Simulation summary

Calculations on KLiSe [P4/nmm] with r2SCAN yield a highest phonon frequency ω_max of 388 1/cm, a highest longitudinal-optic mode frequency at the Brillouin zone centre of 388 1/cm, a first moment of the normalized phonon density of states of 177 1/cm, a Debye temperature θD from the average phonon frequency of 339 K, a maximum phonon gap width Δω_max of 93 1/cm and a ZPVE of 32.9 meV per atom. With r2SCAN with spin–orbit coupling, we obtain for monoclinic In₃AsSe₃ [Cm] (remark: The undoped crystal's own electrons and holes change the coefficient by 10 μV/K or more up to 10¹⁸ per cm³ at 600 K and up to 10¹⁹ at 900 K, and the second set's often at heavier doping and lower temperature too. Those values, of which some even have their sign reversed, hang on the gap, and on giving electrons and holes the same relaxation time. r2SCAN usually makes a gap too narrow. HSE06 gives these bands a gap of 0.91 eV) an undoped Seebeck coefficient along the best-conducting direction at 300 K of -363 μV K⁻¹, an undoped Seebeck coefficient along the best-conducting direction at 600 K of -149 μV K⁻¹, an undoped Seebeck coefficient along the best-conducting direction at 900 K of -89 μV K⁻¹, an intrinsic thermopower along the second most conductive direction at 300 K of -738 μV K⁻¹, an intrinsic thermopower along the second most conductive direction at 600 K of -385 μV K⁻¹ and an intrinsic thermopower along the second most conductive direction at 900 K of -279 μV K⁻¹.